Calculated properties

compound & space group & functional & remark & result \\
\hline
ZnAl2Te3Se & P1, No. 1 & r2SCAN + SOC & - & undoped conductivity over relaxation time (900 K) 4.2e-05 ×10¹⁸ per Ω m s \\
MgSnN2 & Pna21 & r2SCAN + SOC & - & undoped conductivity over relaxation time (900 K) 0.00041 ×10¹⁸ per Ω m s \\
SmPdAs (samarium palladium arsenide) & P6_3mc, No. 186 & r2SCAN + SOC & The undoped crystal's own electrons and holes change the coefficient by 10 μV/K or more up to 10²⁰ per cm³ at 300 K, up to 10²⁰ at 600 K and up to 10²¹ at 900 K, and the second set's often at heavier doping and lower temperature too. Those values, of which some even have their sign reversed, hang on the overlap, and on giving electrons and holes the same relaxation time. r2SCAN can close a real gap. In the DFT code and without spin-orbit coupling, HSE06 gives these bands no gap & undoped conductivity over relaxation time (a, 300 K) 62 ×10¹⁸ per Ω m s; undoped conductivity over relaxation time (a, 600 K) 70 ×10¹⁸ per Ω m s; undoped conductivity over relaxation time (a, 900 K) 83 ×10¹⁸ per Ω m s; undoped conductivity over relaxation time (c, 300 K) 23 ×10¹⁸ per Ω m s; undoped conductivity over relaxation time (c, 600 K) 28 ×10¹⁸ per Ω m s; undoped conductivity over relaxation time (c, 900 K) 34 ×10¹⁸ per Ω m s \\
SrMg5Sb4 (strontium magnesium antimonide) & P-3m1, No. 164 & r2SCAN + SOC & The undoped crystal's own electrons and holes change the coefficient by 10 μV/K or more up to 10¹⁸ per cm³ at 600 K and up to 10¹⁹ at 900 K, and the second set's often at heavier doping and lower temperature too. Those values hang on the gap, and on giving electrons and holes the same relaxation time. r2SCAN usually makes a gap too narrow. HSE06 gives these bands a gap of 0.71 eV & undoped conductivity over relaxation time (600 K) 0.011 ×10¹⁸ per Ω m s; undoped conductivity over relaxation time (900 K) 0.16 ×10¹⁸ per Ω m s \\
MoN2 (molybdenum dinitride) & P6_3/mmc, No. 194 & r2SCAN + SOC & The undoped crystal's own electrons and holes change the coefficient by 10 μV/K or more up to 10¹⁸ per cm³ at 900 K, and the second set's often at heavier doping and lower temperature too. Those values hang on the gap, and on giving electrons and holes the same relaxation time. r2SCAN usually makes a gap too narrow. HSE06 gives these bands a gap of 1.50 eV & undoped conductivity over relaxation time (a, 600 K) 0.00017 ×10¹⁸ per Ω m s; undoped conductivity over relaxation time (a, 900 K) 0.015 ×10¹⁸ per Ω m s; undoped conductivity over relaxation time (c, 600 K) 0.00019 ×10¹⁸ per Ω m s; undoped conductivity over relaxation time (c, 900 K) 0.015 ×10¹⁸ per Ω m s \\
Ca6Ge2O & Fm-3m & HSE06 + SOC & - & undoped conductivity over relaxation time (600 K) 0.0067 ×10¹⁸ per Ω m s; undoped conductivity over relaxation time (900 K) 0.15 ×10¹⁸ per Ω m s \\
CaZn2N2 & P-3m1 & r2SCAN + SOC & - & undoped conductivity over relaxation time (600 K) 8.2e-05 ×10¹⁸ per Ω m s; undoped conductivity over relaxation time (900 K) 0.0058 ×10¹⁸ per Ω m s \\
SrAu2SnS4 (strontium gold tin sulfide) & I222, No. 23 & r2SCAN + SOC & The undoped crystal's own electrons and holes change the coefficient by 10 μV/K or more up to 10¹⁸ per cm³ at 900 K, and the second set's often at heavier doping and lower temperature too. Those values hang on the gap, and on giving electrons and holes the same relaxation time. r2SCAN usually makes a gap too narrow. HSE06 gives these bands a gap of 1.50 eV & undoped conductivity over relaxation time (a, 600 K) 0.00013 ×10¹⁸ per Ω m s; undoped conductivity over relaxation time (a, 900 K) 0.0066 ×10¹⁸ per Ω m s; undoped conductivity over relaxation time (b, 600 K) 0.00015 ×10¹⁸ per Ω m s; undoped conductivity over relaxation time (b, 900 K) 0.0074 ×10¹⁸ per Ω m s; undoped conductivity over relaxation time (c, 600 K) 0.00016 ×10¹⁸ per Ω m s; undoped conductivity over relaxation time (c, 900 K) 0.0078 ×10¹⁸ per Ω m s \\
Sc2TeS2 & Immm, No. 71 & r2SCAN + SOC & The undoped crystal's own electrons and holes change the coefficient by 10 μV/K or more up to 10¹⁸ per cm³ at 900 K, and the second set's often at heavier doping and lower temperature too. Those values hang on the gap, and on giving electrons and holes the same relaxation time. r2SCAN usually makes a gap too narrow. HSE06 gives these bands a gap of 1.43 eV & undoped conductivity over relaxation time (600 K) 0.00040 ×10¹⁸ per Ω m s; undoped conductivity over relaxation time (900 K) 0.017 ×10¹⁸ per Ω m s \\
ordered Ge0.25Si0.75 & P-4m2, No. 115 & HSE06 + SOC & - & undoped conductivity over relaxation time (600 K) 0.00081 ×10¹⁸ per Ω m s; undoped conductivity over relaxation time (900 K) 0.032 ×10¹⁸ per Ω m s \\
Cu2SiSe3 & Cc, No. 9 & HSE06 + SOC & - & undoped conductivity over relaxation time (best conducting, 900 K) 0.0017 ×10¹⁸ per Ω m s; undoped conductivity over relaxation time (second, 900 K) 0.00086 ×10¹⁸ per Ω m s; undoped conductivity over relaxation time (third, 900 K) 0.00078 ×10¹⁸ per Ω m s \\
LiP (lithium monophosphide) & P2_1/c, No. 14 & r2SCAN + SOC & The undoped crystal's own electrons and holes change the coefficient by 10 μV/K or more up to 10¹⁸ per cm³ at 900 K, and the second set's often at heavier doping and lower temperature too. Those values hang on the gap, and on giving electrons and holes the same relaxation time. r2SCAN usually makes a gap too narrow. HSE06 gives these bands a gap of 1.49 eV & undoped conductivity over relaxation time (600 K) 0.00016 ×10¹⁸ per Ω m s; undoped conductivity over relaxation time (900 K) 0.011 ×10¹⁸ per Ω m s \\